First-principles data

At the r2SCAN+rVV10 level, C$_{16}$H$_{32}$CuN$_{14}$O$_{6}$ (space group P$\bar{1}$) shows a unit cell volume of 600.3 Å³ and a number of atoms in the cell of 69. According to DFT (PBEsol), SrGaAlS4 (space group P4/nbm) has a volume of the unit cell of 317.9 Å³ and a number of formula units Z of 2. According to DFT (r2SCAN), KMg2RhSb3O11(OH) (space group P-1) has a volume of the unit cell of 488.4 Å³ and a number of formula units Z of 2. According to r2SCAN+U, Mn$_{15}$GeO$_{4}$F$_{24}$ (space group Cm) has a conventional cell volume (88 atoms) of 1072 Å³. At the DFT (r2SCAN) level, Li$_{3}$PdPt$_{2}$ (space group P$\bar{3}$m1) shows a volume of the unit cell of 81.72 Å³ and a number of atoms in the cell of 6. At the PET-OMAD-S (machine-learned potential) level, Ba2SrSO6 (space group Fm-3m) shows a cell volume of 539.5 Å³ and a number of formula units Z of 4. According to DFT (r2SCAN), Ba$_{2}$FeTiO$_{6}$ (space group I4/mmm) has a volume of the unit cell (20 atoms) of 254.4 Å³. According to DFT (PBE), Ga$_{4}$SbAs$_{3}$ (space group P$\bar{4}$3m) (remark: doubtful) has a unit cell volume of 203.6 Å³, a number of formula units Z of 1 and a volume per atom of 25.46 Å³. According to r2SCAN+rVV10, AgInAsO$_{5}$ (space group I4/mmm) has a unit cell volume (Z = 4) of 396.5 Å³. At the N12 level, AgCa$_{2}$GaTe$_{4}$ (space group I$\bar{4}$2m) shows a cell volume V of 582.5 Å³, a number of formula units Z of 2 and a volume per atom of 36.40 Å³. According to DFT (r2SCAN), RbAsCl2F2 (space group C2) has a volume of the conventional unit cell of 347.5 Å³ and a number of formula units Z of 2. According to DFT (PBEsol), Sr4CdO5 (space group I4/mmm) has a volume of the conventional unit cell of 320.8 Å³ and a number of formula units Z of 2. According to DFT (r2SCAN), SnSi9 (space group R3m) has a unit cell volume (hexagonal axes, 30 atoms) of 642.1 Å³. At the DFT (r2SCAN) level, molybdenum diphosphide (MoP$_{2}$) (space group Cmc2$_{1}$) shows a volume of the unit cell of 177.1 Å³ and a number of atoms in the cell of 12. According to r2SCAN+rVV10, Cs2AgAmI6 (space group Fm-3m) has a volume of the conventional unit cell of 1754 Å³ and a number of atoms in the cell of 40. At the DFT (r2SCAN) level, Ca2Mg3CdNiS7 (space group R3m) shows a volume of the conventional unit cell (hexagonal axes) of 795.9 Å³ and a number of formula units Z of 3.